Calculated properties

Ni₃Ir₂Zn₂ (C2/m) by r²SCAN => sizes of spin moments (with spin-orbit coupling, Ir) 0.34 μB, net spin moment (with spin-orbit coupling) 1.93 μB per formula unit
EuCo2Al9 (P6/mmm) by r²SCAN+U => mean spins with what they induce (Eu) 7.01 μB
La₂NiP₂ (P6₃/mmc) by r²SCAN (remark: metallic, and in good metals electrons carry most of the heat) => bulk over shear modulus 2.01, longitudinal sound speed 5.21 km/s, transverse sound speed 2.85 km/s, mean sound speed 3.18 km/s, Debye temperature 335 K, minimum lattice thermal conductivity 0.76 W/(m K)
MnIr₂ (Pnma) by r²SCAN => formation energy -0.25 eV/atom
Co₂(CO₃)Cl₂ (P2₁/m) by r²SCAN+U+rVV10 => energy above hull 163 meV/atom, density 3.57 g/cm³
AgPS₂ (R3̄) by r²SCAN => formation energy -0.18 eV/atom
Pt9Cu2In (P4/mmm) by r²SCAN => states at the Fermi level per eV per atom of its element (Pt 5d) 0.85, states at the Fermi level per eV per atom of its element (Cu 3d) 0.27, states at the Fermi level per eV per atom of its element (In 5s) 0.17, states at the Fermi level per eV per atom of its element (In 5p) 0.13
Zn₃Mo₂O₉ (P2₁/m) by r²SCAN => energy above hull 8 meV/atom, cohesive energy 4.87 eV/atom, density 4.31 g/cm³
ordered Hg₀.₇₅Zn₀.₂₅S (P4̄3m) by HSE06+SOC => undoped conductivity over relaxation time (600 K) 0.00028 ×10¹⁸ per Ω m s, undoped conductivity over relaxation time (900 K) 0.014 ×10¹⁸ per Ω m s
Ba₂Ga₅Sn₃ (C2/c) by r²SCAN => states at the Fermi level 0.28 per eV per atom
BaMgAgSn₂ (I4̄m2) by r²SCAN => states at the Fermi level per eV per atom of its element (Ba 5d) 0.25, states at the Fermi level per eV per atom of its element (Ag 4d) 0.053, states at the Fermi level per eV per atom of its element (Sn 5s) 0.020, states at the Fermi level per eV per atom of its element (Sn 5p) 0.40
Mg₄Rh₅Ir (P4/mmm) by r²SCAN => states at the Fermi level 0.59 per eV per atom
Ca2NiPd (Immm) by r²SCAN+rVV10 => calculated band gap 0.00 eV
Mg₂HfGeSe₆ (R3) by PBEsol => formation energy -0.85 eV/atom
Cr3Ag on amorphous Al2O3 by r²SCAN (remark: a learned potential made the glass) => work function of the parted electrode 3.936 eV, unrelaxed work of separation 0.918 J/m²
δ-Pd2Al3 (P-3m1), neutral Al vacancy, site 1a at 0 0 0, Al-rich by r²SCAN => unrelaxed formation energy 2.29 eV, change of net moment 0.0 μB
PtN₂O₂ (R3̄m), at a pressure of 3 GPa by HSE06+D3 => calculated band gap 3.42 eV
C₁₆H₁₂I₂MnN₈ (C2/c) by r²SCAN+rVV10 => calculated band gap 1.21 eV
ordered La₂Br₂.₅Cl₀.₅ (C2/m) by r²SCAN+SOC => density of states within about 0.4 eV of the Fermi level 0.502 states/eV per atom
Zr₂N₂Se (P6₃/mmc), +1% equibiaxial strain in (0001) by PET-OMAD-S+D3(BJ) (machine-learned potential) => energy relative to the unstrained cell 3.180 meV/atom, mean in-plane stress, positive in tension 3.418 GPa
VS3O9 (Cc) by HSE06 => calculated band gap 1.56 eV
CuNiCoSe4 (Imma) by r²SCAN => mean spins with what they induce (Ni) 0.27 μB
C22F14 (C2/m), B on C's site by the study of a defect (r²SCAN+rVV10, against HSE06's band edges) => defect's formation energy in mid-gap, under the growth that favours it 3.11 eV
Rb2Zn3PuF12 (R-3m) by r²SCAN shifted to the HSE06 gap => onset of direct absorption at 1 per μm 3.95 eV, calculated onset above band gap 0.59 eV, onset of direct absorption at 10 per μm 6.39 eV, direct absorption at 589 nm 0.00 per μm, efficiency of an ideal solar cell 0.5 μm thick by direct absorption 0.2 %